compound & symmetry & system & functional & band gap by G0W0 from HSE06 with spin-orbit coupling [eV] & splitting of the conduction edge between the spins by G0W0 from HSE06 with spin-orbit coupling [eV] & margin from the conduction edge up to the lowest empty d level by G0W0 from HSE06 with spin-orbit coupling [eV] \\
\hline
Na2MnSe2 & Ibam & start: HSE06 & spin-polarised G0W0@HSE06 (with r²SCAN+U's spin-orbit coupling added) & 3.80 & 0.00 & 1.02 \\